First-principles data

Crystal & Symmetry & Theory & Result \\
\hline
MoFe3Au3ZnSn & P4mm & DFT-r2SCAN & unit cell volume (Z = 8) 1145 Å³ \\
AgCuMgSiTe$_{4}$ & I$\bar{4}$, No. 82 & PET-OMat-S (machine-learned potential) & unit-cell volume 481.0 Å³; number of atoms in the cell 16; volume per atom 30.06 Å³ \\
CoPt & P6$_{3}$/mmc, No. 194 & DFT-r2SCAN & volume of the conventional unit cell 53.72 Å³; number of formula units Z 2 \\
CdZnCl$_{4}$ & C2/m, No. 12 & r²SCAN+rVV10 & volume of the conventional unit cell 577.7 Å³; number of formula units Z 4 \\
AgAu$_{3}$In$_{4}$O$_{8}$ & R$\bar{3}$m, No. 166 & DFT-r2SCAN & conventional cell volume (hexagonal axes) 708.0 Å³; number of formula units Z 3 \\
D03 TbMg$_{3}$ & - & DFT-r2SCAN & volume of the conventional unit cell 389.8 Å³; number of formula units Z 4 \\
SrMgSe$_{2}$ & R$\bar{3}$m, No. 166 & DFT-PBEsol & volume of the conventional unit cell (hexagonal axes, Z = 3) 297.2 Å³; volume per atom 24.76 Å³ \\
Ti$_{3}$Mg$_{2}$ & R$\bar{3}$m, No. 166 & r²SCAN+D3(BJ) & unit cell volume (hexagonal axes, 15 atoms) 276.1 Å³ \\